First-principles data

Compound	Symmetry	Case	Theory	Result	expt.
orthorhombic BaZnS₂	Pnma, #62	-	DFT-HSE06	computed E_g^dir 3.23 eV; computed band gap with SOC 3.20 eV	-
monoclinic K₂SrNpTe₄	P2/m, #10	-	DFT-HSE06	computed E_g^dir 1.41 eV	-
rock-salt rubidium bromide	Fm-3m, #225	on the r2SCAN+rVV10 structure	r2SCANh	computed E_g^dir 5.60 eV	band gap 7.4 eV (rocksalt)
cubic lanthanum zirconate	Fd-3m, #227	-	HSE06+D3	computed E_g^dir 5.65 eV	-